DFT results

r2SCAN meta-GGA gives NiRh3AlSi3 in R3, no. 146 a volume of the unit cell (hexagonal axes) of 304.8 Å³ and a number of atoms in the cell of 24.
DFT (PBE) predicts that Rb2Sn2O3 in I213 has a volume of the unit cell (28 atoms) of 685.7 Å³.
r2SCAN+U predicts that CaCu2O4 in I41/a has a volume of the unit cell (Z = 4) of 306.0 Å³ and a volume per atom of 10.93 Å³.
r2SCAN meta-GGA predicts that HfTiSi2O8 in I-4m2, no. 119 has a volume of the unit cell of 245.5 Å³ and a number of formula units Z of 2.
r2SCAN meta-GGA gives TiRuAs in Pnma, no. 62 a volume of the unit cell of 179.3 Å³ and a number of formula units Z of 4.
mBEEF gives Hg5Se3Te2 in R3m, no. 160 a volume of the unit cell (hexagonal axes) of 950.3 Å³ and a number of formula units Z of 3.
r2SCAN+U+rVV10 gives LiTlMnI4 in I-4 a volume of the unit cell (14 atoms) of 531.7 Å³.
MACE-MPA-0 (machine-learned potential) predicts that AlNbMo2 in Fm-3m, no. 225 has a volume of the unit cell (16 atoms) of 260.0 Å³.
vdW-DF predicts that K2NaI2Br in Immm, no. 71 has a volume of the unit cell of 480.8 Å³ and a number of formula units Z of 2.
DFT (PBEsol) gives CuCd in Fd-3m a volume of the unit cell (16 atoms) of 250.3 Å³ and a volume per atom of 15.64 Å³.
MS0 gives Ba2IrPtS6 in Fm-3m a volume of the unit cell (Z = 4) of 886.0 Å³.
r2SCAN meta-GGA predicts that ZnTh2N2 in I4/mmm, no. 139 has a volume of the unit cell (Z = 2) of 212.6 Å³ and a volume per atom of 21.26 Å³.
HSE06 hybrid DFT gives BaAu2P4 in I4/mmm, no. 139 a volume of the unit cell of 303.0 Å³, a number of formula units Z of 2 and a volume per atom of 21.64 Å³.
DFT (PBEsol) gives PbClBr in Pnma, no. 62 a volume of the unit cell (12 atoms) of 319.3 Å³ and a volume per atom of 26.61 Å³.
DFT (PBEsol) gives MgCd3Hg2S6 in P3m1, no. 156 a volume of the unit cell of 294.8 Å³, a number of atoms in the cell of 12 and a volume per atom of 24.57 Å³.
r2SCAN meta-GGA predicts that Ba4Tl3InSb4 in Cm, no. 8 has a volume of the unit cell of 930.3 Å³, a number of atoms in the cell of 24 and a volume per atom of 38.76 Å³.